Task: estimate the DFT (r2SCAN) result for La2Pd2PSbO2 in P4mm.
Answer: volume of the unit cell (Z = 1) 154.7 Å³ and volume per atom 19.34 Å³

Task: estimate the mBEEF result for YRhPtPd in Pmmm.
Answer: volume of the unit cell (4 atoms) 66.38 Å³ and volume per atom 16.59 Å³

Q: What does PET-MAD-S 1.6 (machine-learned potential) give for Y2Sc5AlN8 in P4/mmm?
A: The volume of the unit cell is 190.4 Å³, the number of formula units Z is 1 and the volume per atom is 11.90 Å³.

Task: estimate the r2SCAN+rVV10 result for Br2O in I41/amd.
Answer: volume of the unit cell 558.2 Å³, number of formula units Z 8 and volume per atom 23.26 Å³

Task: estimate the DFT-PBEsol result for In3Ga4N2As5 in R3m.
Answer: volume of the unit cell (hexagonal axes, 42 atoms) 897.0 Å³

Task: estimate the optB86b-vdW result for Ra3CaO4 in Cmmm.
Answer: volume of the unit cell (16 atoms) 333.2 Å³

Q: What does rVV10 give for GeSb2Te4 (GST124) in R3m?
A: The volume of the unit cell (hexagonal axes, Z = 3) is 698.1 Å³ and the volume per atom is 33.24 Å³.

Q: What does HSE06+D3 give for Tl2S in P63/mmc?
A: The volume of the unit cell is 175.0 Å³ and the number of atoms in the cell is 6.

Task: estimate the r2SCAN+rVV10 result for K3HCl2 in P-3m1.
Answer: volume of the unit cell 167.1 Å³ and number of formula units Z 1

Q: What does r2SCAN+rVV10 give for Cu2HgSiS4 in I-42m?
A: The volume of the unit cell (16 atoms) is 303.2 Å³.

Task: estimate the DFT (r2SCAN) result for Ti2Ag2Cu2InAl in P-4m2.
Answer: volume of the unit cell 125.8 Å³ and number of atoms in the cell 8

Q: What does hybrid DFT (HSE06) give for Hf4Zr2Ta6O27 in Amm2?
A: The volume of the unit cell is 1089 Å³ and the number of atoms in the cell is 78.